Calculated properties

We ran r2SCAN on TiO2 (titanium oxide) (space group Fd-3m) and found that its conventional cell volume (Z = 8) is 581.3 Å³.
When intermetallic LaRhSn2 (space group P21/m) is calculated with PBEsol, the conventional cell volume (Z = 2) is 183.7 Å³.
When intermetallic SrMgGa2Al (space group I-4m2) is calculated with r2SCAN, the conventional cell volume is 221.7 Å³ and the number of formula units Z is 2.
We ran r2SCAN on CoNiBeSi (space group P21) and found that its conventional cell volume is 79.84 Å³ and its number of atoms in the cell is 8.